Calculated properties

- yttrium aluminum garnet (Al5Y3O12), Al monovacancy, 24d: 0.38, 0, 0.25: r2SCAN with HSE06 band edges zero phonon line (electron capture at charge -2) 3.25 eV, relaxation energy (electron capture at charge -2) 1.34 eV, mean phonon energy (electron capture at charge -2) 60 meV, lower bound on the Huang Rhys factor (electron capture at charge -2) 22.5, classical barrier to nonradiative capture (electron capture at charge -2) 0.68 eV, emission peak if radiative (electron capture at charge -2) 1.91 eV
- RuFeCaBa3O9 (space group P3m1, trigonal): PBEsol+SOC net magnetic moment 0.35 μB/atom
- Ag2Bi4Se7 (space group R-3m): r2SCAN+D4 formation energy -0.33 eV/atom
- amorphous B50Si50 oxynitride with 30% N: r2SCAN+rVV10 (remark: a learned potential made the glass; the cells have voids) electronic dielectric constant 2.49, static dielectric constant 4.24
- Ru2NpSi2 (space group I4/mmm, tetragonal): DFT-r2SCAN electrons per atom (filled shells, Si 3p) 2.6, band centre from the Fermi level (filled shells, Si 3p) -3.59 eV
- Al8ZnIr2 (space group C2/m, monoclinic): DFT-r2SCAN (remark: metallic, and in good metals electrons carry most of the heat) bulk over shear modulus 1.85, longitudinal sound speed 5.95 km/s, transverse sound speed 3.33 km/s, mean sound speed 3.71 km/s, Debye temperature 444 K, minimum lattice thermal conductivity 1.1 W/(m K)
- Ni9Co2Fe (space group P4/mmm, tetragonal): DFT-r2SCAN absorption of a small sphere in water (400 to 700 nm) 12 μm²/μm³, absorption of a small sphere in water (700 to 1350 nm) 3.8 μm²/μm³
- ZrSe2 (space group R-3m): PBEsol0 calculated band gap 1.55 eV; vs measured: ZrSe2 (P-3m1): optical gap = 1.2 eV (nominal composition, actually Se-deficient, optical measurements)
- Cs2Pt3NpS6 (space group Fmmm): r2SCAN+rVV10 mean Bader basin volume (Cs) 36.1 Å³, mean Bader basin volume (Pt) 21.4 Å³, mean Bader basin volume (Np) 18.3 Å³, mean Bader basin volume (S) 25.7 Å³
- B17N15 (space group R3m, rhombohedral): DFT-HSE06 calculated least direct gap 2.47 eV, density 1.83 g/cm³, energy above competing phases 141 meV/atom
- Ru2CaGeSi (space group I4mm, tetragonal): DFT-r2SCAN absorption of a small sphere in water (400 to 700 nm) 17 μm²/μm³, absorption of a small sphere in water (700 to 1350 nm) 6.5 μm²/μm³
- Al3Pt4Ca2 (space group Cmce, orthorhombic): DFT-r2SCAN elastic constant (C44) 48.3 GPa, elastic constant (C55) 67.7 GPa, elastic constant (C66) 24.2 GPa
- MgRb2CsCl5 (space group Immm, orthorhombic): r2SCAN+rVV10 shifted to the HSE06 gap refractive index at 589 nm (along a) 1.63, refractive index at 589 nm (along b) 1.62, refractive index at 589 nm (along c) 1.63
- CdLi2SiTe4 (space group I-4, tetragonal): DFT-r2SCAN bulk modulus 28 GPa
- Ir2La2Si2B (space group C2/m, monoclinic): DFT-r2SCAN mean Bader basin volume (La) 21.8 Å³, mean Bader basin volume (Ir) 24.1 Å³, mean Bader basin volume (Si) 17.5 Å³, mean Bader basin volume (B) 10.2 Å³
- Y2CaSe4 (space group Imma, orthorhombic): r2SCAN+rVV10 mean electron effective mass 0.40 m_e